{"compound": "Ag2SnTe3", "space_group": "Cmc21", "method": "HSE06", "unit cell volume [Å³]": 812.7, "number of formula units Z": 4}
{"compound": "PbSnBe2P4", "space_group": "#82", "method": "PBEsol", "unit cell volume (Z = 2) [Å³]": 320.0}
{"compound": "K2InGaH4", "space_group": "Amm2", "method": "LDA", "unit cell volume [Å³]": 286.3, "number of formula units Z": 2}
{"compound": "Ti6NO", "space_group": "P-31c", "method": "PBEsol", "volume of the unit cell (Z = 2) [Å³]": 212.6}